First-principles data

HSE gives PdGe(001)/Ge(111) interface with C substituted for Ge (1.2×10¹⁴ per cm²) (remark: another sort of site lies lower; a coarse k-mesh; an idealized interface; the same calculation in r2SCAN failed its lab check) a shift of the electron barrier (doped less clean) of 0.13 eV.
HSE predicts that P substituting for Si at the Pt2Si(001)/Si(001) interface (1.69×10¹⁴ per cm²) (remark: the Fermi level reaches a band edge; an idealized interface; the same calculation in r2SCAN failed its lab check) has a shift of the electron barrier (doped less clean) of -0.30 eV.